Compound, Space group, System, Method, Remark, Result
Sr₂Cu₃O₄Cl₂, I4/mmm, evaluated at temperature T = 600 K, r²SCAN, -, frequency below which heat is carried (50%) 63 cm-1; frequency below which heat is carried (90%) 297 cm-1
4H-SiC, P63mc, Cl on C's site next to interstitial H, r²SCAN, Cl_C–H_i(+4) may not be converged, transition level above valence band (+4/+2) -0.28 eV
zinc tin phosphide (ZnSnP₂), P-4m2, +1.6% (001) biaxial strain, PET-MAD-S 1.6 (machine-learned potential), -, "energy relative to the unstrained cell 3.557 meV/atom; mean in-plane stress, positive in tension 1.553 GPa"
InSb₄Te₇, P-3m1, -, r²SCAN+rVV10, -, reflectance (450 nm) 72 %; reflectance (550 nm) 67 %; reflectance (633 nm) 65 %; reflectance (650 nm) 65 %
Mg2NaAlTe4, I-42m, -, WC, -, calculated band gap 2.16 eV
Sr₃HfTiGeO₉, P3m1, -, r²SCAN, -, volume 12.2 Å³ per atom
Rb₂ZnGeTe₄, I-42m, -, PBE0, -, calculated band gap 2.05 eV
Cs₂HgSn₃Se₈, P2₁2₁2₁, -, revPBE+D3, -, energy of formation -0.56 eV per atom
CaYGa₂, P4/mmm, -, r²SCAN, -, reflectance (450 nm) 66 %; reflectance (550 nm) 62 %; reflectance (633 nm) 58 %; reflectance (650 nm) 57 %
L12 TiCo3, Pm-3m, -1.5% biaxial strain in the (001) plane, GGA-PBEsol, -, calculated band gap 0.00 eV
Ba₃Ir₄Zn₄, I-43m, -, HSE, -, calculated band gap 0.00 eV
YbMnO₄, I4₁/amd, -, r²SCAN+U, -, colour CIELAB (L*) 51; colour CIELAB (a*) -4; colour CIELAB (b*) 1; colour CIELAB (C*) 4
Cu2HgF8, P4/mcc, -, r²SCAN, -, field gradient Vzz (Cu) -23.6 ×10²¹ V/m²; field gradient's asymmetry (Cu) 0.03; quadrupole coupling size (Cu) 126 MHz; highest NQR line (Cu) 62.8 MHz; field gradient Vzz (F) 20.4 ×10²¹ V/m²; field gradient's asymmetry (F) 0.29
silver metasilicate (Ag₂SiO₃), P2₁2₁2₁, "Cr substitutional on Ag, at (0.1, 0.13, 0.62), Wyckoff 4a", r²SCAN with HSE06 band edges, further charges may be stable, zero phonon line (hole capture at charge +1) 1.04 eV; classical barrier to nonradiative capture (hole capture at charge +1) 0.03 eV
Ba₄RhO₆, R-3c, -, r²SCAN shifted to the HSE06 gap, -, calculated onset above band gap 0.06 eV; onset of direct absorption at 10 per μm 1.63 eV; direct absorption at 589 nm 2.3 per μm; efficiency of an ideal solar cell 0.5 μm thick by direct absorption 24.4 %
HfZr₈, P6/mmm, -, r²SCAN, -, field gradient Vzz (Hf) -6.06 ×10²¹ V/m²; field gradient's asymmetry (Hf) 0.00; quadrupole coupling size (Hf) 493 MHz; highest NQR line (Hf) 106 MHz
Zr₂Ag₂In₃Sn, Fmmm, -, GGA-PBEsol, -, calculated band gap 0.00 eV
Ba6AlGaO10, I-42m, -, HSE, -, energy of formation -2.40 eV per atom
SnZn4Se2Te3, R3m, -, PET-OMAD-S (machine-learned potential), -, energy of formation -0.28 eV per atom
Ag₄SF₂, P2/m, -, r²SCAN, -, interband ε2 (0.5 eV) 13; interband ε2 (0.75 eV) 8.0; interband ε2 (1 eV) 5.2; interband ε2 (1.25 eV) 3.1; interband ε2 (1.5 eV) 3.9; interband ε2 (2 eV) 3.5
TaTiSn2C4, P3m1, -, optPBE-vdW, -, energy of formation 0.34 eV per atom
chalcopyrite copper gallium telluride, -, "ε_[110] = -1.5%, uniaxial", MACE-MPA-0+D3(BJ) (machine-learned potential), -, lowest optical phonon at the zone centre (negative if imaginary) 56.43 cm⁻¹
RhSn2, Fm-3m, -, GGA-PBEsol, -, bulk modulus 114 GPa
ZrTa₃N₆, P2₁/m, -, r²SCAN, -, elongation of the equilibrium shape 1.15; flatness of the equilibrium shape 1.36; share of the equilibrium shape on its main form of face 33.5 %; mean surface energy of the equilibrium shape 1.48 J/m²; formation energy of a 5 nm particle -1.242 eV per atom; sphericity of the equilibrium shape 0.87
C₂₀H₂₀F₆O₄PS₁₂, P-1, -, r²SCAN+rVV10, -, field gradient Vzz (P) -0.49 ×10²¹ V/m²; field gradient's asymmetry (P) 0.39
germanium nitride (Ge₃N₄), P31c, "N self-interstitial, atomic chemical potentials pinned by the products of host decomposition", r²SCAN with HSE06 band edges, further charges may be stable, formation energy with Fermi level at valence band top (charge +1) 2.27 eV; formation energy with Fermi level at valence band top (charge 0) 4.91 eV; formation energy with Fermi level at valence band top (charge -1) 7.25 eV; formation energy with Fermi level at valence band top (charge -2) 10.43 eV
"Te-Se-S-Ge glass (30 at.% Se, 22 at.% S and 14 at.% Ge, balance Te)", -, -, r²SCAN with HSE06's shift, a learned potential made the glass, refractive index at 1550 nm 3.126
SrMnSi, P4/nmm, -, GGA-PBEsol, -, elastic constant C13 18.86 GPa; elastic constant C33 34.68 GPa; elastic constant C44 18.98 GPa; largest spin moment on one atom 2.100 μB; magnetocrystalline anisotropy (positive for an easy axis) 0.185 meV/atom; magnetocrystalline anisotropy per volume (positive for an easy axis) 1.278 MJ/m³
Cd₄ZnTe₅, R3m, -, HSE06 with spin–orbit coupling, -, "undoped Seebeck coefficient (a, 900 K) -468 μV/K"
Ni₁₂PtGa₃, P4/mmm, -, r²SCAN, -, states at the Fermi level per eV per atom of its element (Ni 3d) 0.90; states at the Fermi level per eV per atom of its element (Pt 5d) 1.01; states at the Fermi level per eV per atom of its element (Ga 4s) 0.054; states at the Fermi level per eV per atom of its element (Ga 4p) 0.15
Rb₂SiCl₅F, I4mm, -, r²SCAN+rVV10, -, mean electron mass 0.61 electron masses
CsZnAuTe₂, Cmme, -, HSE, -, volume 36.0 Å³ per atom